Calculated properties

AlBN₂ [R3m, #160], +0.8% [0001] uniaxial strain / PBEsol on HSE06 bands+SOC (remark: doubtful) / hole mobility at 300 K (along the stress) 11.13 cm²/(V s)